First-principles data

Within r2SCAN meta-GGA, Ti6Nb2Al (space group C2/m, No. 12) is found to have a unit cell volume of 309.2 Å³, a number of atoms in the cell of 18 and a volume per atom of 17.18 Å³.
Within GFN1-xTB (tight binding), Ge3Si (space group P-4m2, No. 115) is found to have a unit-cell volume (4 atoms) of 94.89 Å³.
Pt4CuGa (space group C2/m, No. 12) was studied in r2SCAN meta-GGA, where its unit cell volume equals 172.5 Å³ and its number of atoms in the cell equals 12.
Ca5CdSn3 (space group R-3m, No. 166) was studied in r2SCAN meta-GGA, where its cell volume V (hexagonal axes, Z = 6) equals 1658 Å³ and its volume per atom equals 30.70 Å³.
Ni4GaSi (space group Pmn21) was studied in r2SCAN meta-GGA, where its cell volume V equals 132.1 Å³ and its number of atoms in the cell equals 12.
BaMnPb2 (space group I4/mmm, No. 139) was studied in DFT (PBEsol), where its cell volume V (Z = 4) equals 498.3 Å³.
Within DFT (PBEsol), MgRuAgIn (space group P-42m, No. 111) is found to have a unit-cell volume (Z = 4) of 266.1 Å³ and a volume per atom of 16.63 Å³.
Ga2B3As3Sb2 (space group Imm2, No. 44) was studied in PET-OMat-S (machine-learned potential), where its unit cell volume (Z = 2) equals 389.3 Å³ and its volume per atom equals 19.46 Å³.
Mg5HfAu6 (space group C2/m) was studied in MACE-MPA-0 (machine-learned potential), where its cell volume equals 442.5 Å³ and its number of formula units Z equals 2.
Within PET-OMAD-S (machine-learned potential), Nb6WRh (space group I4/mmm) is found to have a unit-cell volume (Z = 2) of 268.7 Å³.
Ta3Mo2CrN6 (space group P3m1, No. 156) was studied in PET-OMat-S (machine-learned potential), where its unit cell volume equals 123.2 Å³, its number of atoms in the cell equals 12 and its volume per atom equals 10.26 Å³.
Within r2SCAN meta-GGA, IrAsTe (space group Pmn21, No. 31) is found to have a conventional cell volume of 124.0 Å³, a number of formula units Z of 2 and a volume per atom of 20.67 Å³.
ScZn3AlO6 (space group R3m, No. 160) was studied in r²SCAN+D3(BJ)-ATM, where its conventional cell volume (hexagonal axes, Z = 3) equals 366.2 Å³.
Ti4O3NF4 (space group P4/mmm) was studied in r2SCAN meta-GGA, where its conventional cell volume equals 128.3 Å³ and its number of atoms in the cell equals 12.
Li2LaAg2 (space group I4/mmm, No. 139) was studied in r2SCAN meta-GGA, where its volume of the conventional unit cell equals 216.3 Å³, its number of formula units Z equals 2 and its volume per atom equals 21.63 Å³.
Al2ZrN2 (space group R-3m) was studied in HSE06+D3(BJ), where its unit cell volume (hexagonal axes, Z = 3) equals 166.9 Å³.
MgInAlSnSb4 (space group I-4) was studied in r2SCAN meta-GGA, where its unit cell volume equals 534.6 Å³, its number of atoms in the cell equals 16 and its volume per atom equals 33.41 Å³.
Within r2SCAN meta-GGA, Sc3Au2Hg3 (space group P-62m, No. 189) is found to have a unit cell volume (Z = 1) of 165.0 Å³.
Cu3Au-type Ni3Pt was studied in vdW-DF2, where its unit cell volume equals 53.27 Å³, its number of formula units Z equals 1 and its volume per atom equals 13.32 Å³.
Sc8Te (space group I4/mmm, No. 139) was studied in DFT (PBEsol), where its cell volume equals 411.5 Å³, its number of formula units Z equals 2 and its volume per atom equals 22.86 Å³.
Within MS2, ZrCoSi2 (space group R-3m) is found to have a unit-cell volume (hexagonal axes) of 171.9 Å³ and a number of formula units Z of 3.
TlYS2 (space group R-3m, No. 166) was studied in DFT (PBEsol), where its volume of the unit cell (hexagonal axes, Z = 3) equals 300.5 Å³.
LaSi3 (space group Pm-3m, No. 221) was studied in MACE-MPA-0 (machine-learned potential), where its cell volume (4 atoms) equals 80.19 Å³ and its volume per atom equals 20.05 Å³.
Within r2SCAN meta-GGA, Pr3Mg2Au3Pb (space group Amm2, No. 38) is found to have a cell volume (Z = 2) of 449.1 Å³.
Within MEAM (force field), CoPt (space group P4/nmm, No. 129) is found to have a conventional cell volume (4 atoms) of 53.28 Å³ and a volume per atom of 13.32 Å³.
Within HSE03, Co2Ni2AsP (space group Imma, No. 74) is found to have a unit cell volume of 274.3 Å³ and a number of formula units Z of 4.
In4GaP3Sb2 (space group R3m, No. 160) was studied in r2SCAN meta-GGA, where its cell volume V (hexagonal axes) equals 847.6 Å³, its number of formula units Z equals 3 and its volume per atom equals 28.25 Å³.
Within DFT (PBEsol), Pd5O8 (space group F-43m, No. 216) is found to have a cell volume (Z = 4) of 655.6 Å³.
Within r2SCAN meta-GGA, KNbN2 (space group Pbca, No. 61) is found to have a conventional cell volume (64 atoms) of 1164 Å³ and a volume per atom of 18.19 Å³.
TiPt2Al4 (space group R-3m, No. 166) was studied in DFT (PBEsol), where its unit cell volume (hexagonal axes) equals 327.8 Å³, its number of formula units Z equals 3 and its volume per atom equals 15.61 Å³.
HfAuMg2 (space group F-43m, No. 216) was studied in vdW-DF3-opt2, where its volume of the unit cell equals 302.9 Å³ and its number of formula units Z equals 4.
NbMoN2 (space group P-3m1, No. 164) was studied in DFT (PBEsol), where its unit cell volume equals 40.72 Å³ and its number of atoms in the cell equals 4.